Calculated properties

Formula  Space group  Theory  Remark  Result
Ca3WO6(001) covered by PdS2(001)  -  r2SCAN+rVV10  -  work of separation W_sep 0.67 J/m2; closest atomic contact across the interface 2.50 Å; interface dipole (ID) 0.97 eV
PbSnTe2  #11  rev-vdW-DF2  doubtful: it relaxed to a cell whose proportions differ from the given one's by over 8%  computed band gap Eg 0.32 eV